Simulation summary

[PBEsol] WRu (R3): density of states N(E) averaged over approximately E_F ± 0.2 eV = 0.939 states/eV per atom
[r2SCAN] Mg17Zn11Al (Cm): partial DOS of Zn 3d states at E_F per eV and Zn atom = 0.007, partial DOS of Al 3p states at E_F per eV and Al atom = 0.54
[HSE06+D3] NbSeSH (R3m): theoretical VBM–CBM gap = 2.17 eV
[PBEsol] gallium antimonate (C2/m): CBM effective mass = 0.23 m_0
[r²SCAN+rVV10] HfN (100) deposited on Zn3P2 (001): shortest interatomic distance across the interface = 2.26 angstrom, interface dipole barrier = -0.88 eV
[r²SCAN shifted to the HSE06 gap] Hf2ON2 (P1): static index of refraction (electronic only) = 2.48, optical dielectric constant = 6.16, real refractive index (589 nm) = 2.58, birefringence Δn at long wavelengths = 0.021, 589 nm birefringence = 0.024, Abbe coefficient = 20
[r2SCAN] MnRhTiSe4 (Cm), at 600 kelvin (remark: metallic, and in good metals electrons carry most of the heat; the lattice part leaves out scattering by electrons, so may be too high): lattice thermal conductivity κ_L = 0.87 W m-1 K-1, lattice thermal conductivity without isotope scattering = 0.87 W m-1 K-1, polycrystalline lattice thermal conductivity (100 nm grain size) = 0.79 W m-1 K-1, lattice thermal diffusivity = 0.42 mm²/s, C_V per unit volume = 2.06 MJ/(m³ K), C_v-weighted anharmonic phonon linewidth as % of frequency = 7.2
[r2SCAN] Co3InSn2 (P6/mmm): Co 3d electron count per atom (filled states) = 7.9, occupied Co 3d band center relative to the Fermi level = -1.84 eV, In 5s electron count per atom (filled states) = 1.4, occupied In 5s band center relative to the Fermi level = -5.51 eV, In 5p electron count per atom (filled states) = 2.1, occupied In 5p band center relative to the Fermi level = -3.01 eV
[r2SCAN] SrCr2As2 (I4/mmm), (101) surface plane, outermost layer a half layer of Sr, subsurface Cr: site-projected magnetic moment of the outermost Cr atoms = 3.29 Bohr magnetons
[r2SCAN] Rh3Zn2Ge (Cmmm): Ge 4p electron count per atom (filled states) = 2.8, occupied Ge 4p band center relative to the Fermi level = -4.89 eV
[r2SCAN] lithium thiogallate (Pna2_1), at 300 kelvin: cubic anharmonicity of the forces at classical thermal amplitudes as a percentage of the harmonic term = 20, four-phonon share of heat-carrying phonon scattering in per cent = 11, percentage of lattice thermal conductivity from wave-like tunnelling = 1
[HSE06] NiTi3Te6 (R-3): maximum absolute local magnetic moment on Ni (atomic-sphere integration) = 1.22 Bohr magnetons, maximum absolute local magnetic moment on Ti (atomic-sphere integration) = 0.78 Bohr magnetons
[HSE06] amorphous Hf2Si2N2O5, substitutional gallium impurity at the silicon site, site average (remark: this method missed its lab check in oxides; a learned potential made the glass; only 1 of 6 sites gave a value): vertical charge transition level above the VBM, charge -2 to -1 = 2.09 eV, vertical charge transition level below the CBM, charge -2 to -1 = 2.22 eV
[HSE06] ZrP2S8 (P-4n2), (001) surface plane, outermost layer a half layer of S, subsurface P, from the bulk band edges: E_vac − E_CBM = 4.26 eV
[PBEsol] SrMg5In2 (Immm) (remark: doubtful: it relaxed to a cell whose proportions differ from the given one's by over 8%): wavenumber of the lowest-lying optical phonon at the Brillouin zone centre (negative if imaginary) = 62.62 1/cm
[r²SCAN+U] RbGdNiO3 (Cmcm): theoretical VBM–CBM gap = 2.35 eV
[PBEsol] Lu2NiIrAl4 (Amm2), biaxially strained by -1.5% in the (010) plane: density of states N(E) averaged over approximately E_F ± 0.2 eV = 0.552 states/eV per atom, strain energy E_s = 3.992 meV/atom, average in-plane stress (tensile positive) = -2.332 GPa
[r2SCAN] Ca3Nb4O12F2 (R-3m): Nb 4d electron count per atom (filled states) = 2.5, occupied Nb 4d band centre relative to the VBM = -3.77 eV, O 2p electron count per atom (filled states) = 4.9, occupied O 2p band centre relative to the VBM = -2.30 eV, F 2p electron count per atom (filled states) = 5.8, occupied F 2p band centre relative to the VBM = -3.74 eV
[r2SCAN] Nb6PdGa (Pm-3), In substituting for Ga, 1 in 4: unit-cell parameter a = 5.186 angstrom, average of the 12 shortest interatomic distances from the doping site = 2.996 angstrom, volumetric strain based on volume per atom = 1.086 %
[r2SCAN] LaAuAl2 (Cmcm): total DOS at the Fermi energy calculated with SOC = 0.22 per eV per atom
[HSE06+SOC] SrSiTeO6 (P312), holes (remark: The holes are so heavy that they may hop rather than move in bands, which the calculation assumes): Seebeck coefficient α for a doping density of 1e+18/cm³ at 300 K = 839 μV K⁻¹, Seebeck coefficient α for a doping density of 1e+19/cm³ at 300 K = 641 μV K⁻¹, Seebeck coefficient α for a doping density of 1e+20/cm³ at 300 K = 443 μV K⁻¹, Seebeck coefficient α for a doping density of 1e+21/cm³ at 300 K = 245 μV K⁻¹
[r²SCAN with HSE06 band edges] Dy3CuGeSe7 (P6_3), vacant germanium site (remark: further charges may be stable): emission FWHM at 300 K for electron capture in charge state +1 = 0.36 eV
[r²SCAN+U] Ca2YWO6 (C2/m): T_ord (mean field) = 38 K, paramagnetic Curie temperature θ_p = -40 K
[r2SCAN] Cu5Zn (P-62m): optical reflectivity R at 450 nm = 66 %, optical reflectivity R at 550 nm = 74 %, optical reflectivity R at 633 nm = 81 %, optical reflectivity R at 650 nm = 83 %
[r²SCAN+U] MnF4 (I41/a): average Bader volume of Mn = 6.4 Å³, average Bader volume of F = 13.5 Å³
[r2SCAN] ScTi4N5 (Immm): work of adhesion W_ad on Cu(111) (r2SCAN) = 1.38 J/m^2
[r²SCAN+rVV10] La3P2 (P-3m1): μ_0M_s = 0.041 T, electron spin polarisation at ε_F = -28 %
[r²SCAN+SOC] Mn2HfAl (Fm-3m): Mn orbital moment for magnetization along the a axis = -0.021 Bohr magnetons, Hf orbital moment for magnetization along the a axis = -0.033 Bohr magnetons
[r2SCAN] ordered GaAs0.2Sb0.8 (Cm): avg. NN distance at the Ga site (4 neighbors) = 2.617 angstrom
[r2SCAN] ZrTiMoPt (F-43m): modulus of rigidity (G) = 81.0 GPa, E = 213 GPa, Poisson coefficient = 0.31, crystallographic density D_x = 10.6 g/cm^3, hydrostatic bulk modulus = 188 GPa, A_U = 0.20
[r²SCAN+rVV10 shifted to the HSE06 gap] Hg3PaSe2F6 (C2/m): static index of refraction (electronic only) = 2.53, optical dielectric constant = 6.38, real refractive index (589 nm) = 2.49, birefringence Δn at long wavelengths = 0.378, 589 nm birefringence = 0.610, optical absorption edge at 1 μm⁻¹ (direct transitions only) = 0.99 eV
[r2SCAN] Sr3ZnAs2O9 (P-3m1): crystallographic density D_x = 6.01 g/cm^3, signed distance to the hull of all other phases (positive above) = 193 meV/atom, atomisation energy per atom = 4.75 eV/atom